DFT results

amorphous Ti61Ge22Nb17 oxide by r²SCAN+rVV10 (remark: a learned potential made the glass) -> mean Z*_Ge 4.04 e, mean Z*_Nb 6.12 e, mean Z*_O -2.41 e, mean Z*_Ti 5.10 e
melt-quenched amorphous Si₀.₆₄Al₀.₃₆O₀.₆₉₃N₀.₇₅₁ by r²SCAN+rVV10 (remark: a learned potential made the glass) -> mean Z*_Al 2.78 e, mean Z*_N -2.28 e, mean Z*_O -1.94 e, mean Z*_Si 3.20 e
amorphous Si84Ba16 oxide by r²SCAN+rVV10 (remark: a learned potential made the glass) -> mean Z*_Ba 2.56 e, mean Z*_O -1.68 e, mean Z*_Si 3.19 e
amorphous Si60C40 at 2.417 g/cm³ by r²SCAN+rVV10 (remark: a learned potential made the glass) -> mean Z*_C -2.93 e, mean Z*_Si 1.95 e
melt-quenched amorphous As₁₉Si₁₈Sb₅Se₅₈ by r²SCAN+rVV10 (remark: a learned potential made the glass) -> mean Z*_As 0.91 e, mean Z*_Sb 2.28 e, mean Z*_Se -1.20 e, mean Z*_Si 2.32 e
melt-quenched amorphous 38.3Al₂O₃–58.2HfO₂–3.5Ta₂O₅ (mol%) by r²SCAN+rVV10 (remark: a learned potential made the glass) -> mean Z*_Al 2.93 e, mean Z*_Hf 4.75 e, mean Z*_O -2.17 e, mean Z*_Ta 5.53 e
melt-quenched amorphous 37.4ZrO₂–7La₂O₃–55.6TeO₂ (mol%) by r²SCAN+rVV10 (remark: a learned potential made the glass) -> mean Z*_La 4.37 e, mean Z*_O -2.29 e, mean Z*_Te 3.98 e, mean Z*_Zr 5.07 e
melt-quenched amorphous Ge₅₀Ga₁₆S₃₄ by r²SCAN+rVV10 (remark: a learned potential made the glass) -> mean Z*_Ga 2.63 e, mean Z*_Ge 0.77 e, mean Z*_S -2.36 e
melt-quenched amorphous 54SnO₂–23ZnO–14ZrO₂–9WO₃ (mol%) by r²SCAN+rVV10 (remark: a learned potential made the glass) -> mean Z*_O -2.13 e, mean Z*_Sn 4.16 e, mean Z*_W 5.43 e, mean Z*_Zn 2.26 e, mean Z*_Zr 5.13 e
melt-quenched amorphous 52.9ZrO₂–19.1Al₂O₃–16.9Nb₂O₅–11Y₂O₃ (mol%) by r²SCAN+rVV10 (remark: a learned potential made the glass) -> mean Z*_Al 3.07 e, mean Z*_Nb 5.60 e, mean Z*_O -2.36 e, mean Z*_Y 4.02 e, mean Z*_Zr 5.07 e